DFT results

r2SCAN meta-GGA gives Sc2SnP (Cmcm) a reflectance (450 nm) of 42 %, a reflectance (550 nm) of 45 %, a reflectance (633 nm) of 44 % and a reflectance (650 nm) of 43 %.

r2SCAN meta-GGA gives MgRh3B (Imm2, No. 44) a reflectance (450 nm) of 61 %, a reflectance (550 nm) of 64 %, a reflectance (633 nm) of 63 % and a reflectance (650 nm) of 64 %.

r2SCAN meta-GGA gives Ir7Si (Fm-3m, No. 225) a reflectance (450 nm) of 69 %, a reflectance (550 nm) of 67 %, a reflectance (633 nm) of 67 % and a reflectance (650 nm) of 67 %.

r2SCAN meta-GGA predicts that Ca5MgAg6 (Immm, No. 71) has a reflectance (450 nm) of 65 %, a reflectance (550 nm) of 72 %, a reflectance (633 nm) of 77 % and a reflectance (650 nm) of 78 %.